WOF4 in I4 / r²SCAN and r²SCAN+rVV10 (remark: signs depend on the cell's orientation) / electronic part of the linear electro-optic coefficient r33: 2.67 pm/V / electronic part of the linear electro-optic coefficient r13: 0.73 pm/V / electronic part of the linear electro-optic coefficient r51: 0.58 pm/V / electronic part of the linear electro-optic coefficient r41: 0.00 pm/V
monoclinic CuAsO₄ in #12 / r²SCAN+rVV10 / bulk-to-shear modulus ratio: 1.32 / longitudinal sound velocity: 4.68 km/s / transverse wave speed c_T: 2.87 km/s / average acoustic velocity: 3.17 km/s / Debye temperature (Θ_D): 416 K / amorphous limit of the lattice thermal conductivity: 1.1 W/mK
orthorhombic CsRb₂Te₂ in #63 / r²SCAN+rVV10 / real permittivity ε′ at 633 nm: 4.2 / imaginary part of the relative permittivity at 633 nm: 0.15
trigonal InAl₃P₃As in #156 / SCAN / calculated smallest valence-to-conduction band gap at the same k-point: 2.028 eV
Fe8Co3Ni in C2/m / MEAM (force field) (remark: doubtful: the cell and its end members may not have kept one structure) / mixing energy relative to Fe₂Co and Fe₂Ni in the I4/mmm structure: -1.339 meV atom⁻¹
CsRbMnCl4 in P21/m / r²SCAN+U+rVV10 / electron effective mass along b: 0.51 m0 / electron m* at 17° relative to [101]: 0.54 m0 / electron m* at 8° relative to [101̄]: 0.63 m0
orthorhombic Y₂Pd₅Ga₅ in #47 / r2SCAN meta-GGA / bulk modulus B_0: 125 GPa
monoclinic TlCu₃Se₂ in #12, hole carriers / r²SCAN + spin-orbit coupling (remark: The undoped crystal's own electrons and holes change the coefficient by 10 μV/K or more up to 10¹⁹ per cm³ at 300 K, up to 10²⁰ at 600 K and up to 10²⁰ at 900 K, and the second set's often at heavier doping and lower temperature too. Those values, of which some even have their sign reversed, hang on the gap, and on giving electrons and holes the same relaxation time. r2SCAN usually makes a gap too narrow. HSE06 gives these bands a gap of 0.62 eV) / S at carrier concentration 1e+18 cm⁻³ and T = 300 K: 130 uV/K / S at carrier concentration 1e+19 cm⁻³ and T = 300 K: 312 uV/K / S at carrier concentration 1e+20 cm⁻³ and T = 300 K: 151 uV/K / S at carrier concentration 1e+21 cm⁻³ and T = 300 K: 45 uV/K
orthorhombic CsPdPb₂ in #63 / r2SCAN meta-GGA / minimum palladium–lead bond distance d_min: 2.84 angstrom / minimum cesium–palladium bond distance d_min: 3.81 angstrom
tetragonal Sc₂CoPdC in #123 / r2SCAN meta-GGA / bulk modulus B_0: 137 GPa
tetragonal ZrPt₆Cd in #123 / r2SCAN meta-GGA / (ρλ)_max (worst transport axis): 13.0 ×10⁻¹⁶ Ω m²
orthorhombic CsBeAsO₄ in #33 / r²SCAN shifted to the HSE06 gap / direct optical absorption onset E_onset at 1 μm⁻¹: 7.01 eV / calculated absorption onset relative to the band gap: 0.85 eV / direct optical absorption onset E_onset at 10 μm⁻¹: 7.37 eV / direct absorption coefficient at 589 nm: 0.00 per μm / ideal solar cell efficiency for a 0.5 μm thick absorber with direct absorption only: 0.0 %
Ni2In-type MnFeGe in P63/mmc / r2SCAN meta-GGA / unscreened free-carrier plasma energy ħω_p: 5.17 eV / unscreened plasma energy (minimum over polarisation directions): 4.90 eV / lowest plasmon excitation energy: 19.27 eV / localised surface plasmon Q factor (−ε_1/ε_2) for 633 nm light: 0.02 / fraction of incident sunlight absorbed by an opaque specimen: 43 % / visible light transmittance of a 10 nm film: 27 %
zinc-blende GaN, Si_N / HSE06 hybrid DFT / (+/3+) charge transition level above the VBM: 0.88 eV / (+/3+) charge transition level below the CBM: 2.13 eV
tetragonal CuGa₃As₂Te₂ in #115, at a temperature of 600 K / r²SCAN+rVV10 / a-axis lattice thermal conductivity: 6.8 W/mK / κ_L,b: 6.8 W/mK / lattice part of the thermal conductivity along c: 4.4 W/mK
BaCaSi in Pnma / HSE06 hybrid DFT / calculated E_g: 0.64 eV